DFT results

According to r2SCAN+U and HSE06, VSb(PO4)2 (space group P21/m) has a static ε$_r$ of 10.4.
At the r2SCAN+U level, CuMoF$_5$ (space group C2/c, no. 15) shows a calculated density of 4.40 g/cm^3 and a signed distance to the hull of all other phases (positive above) of 43 meV per atom.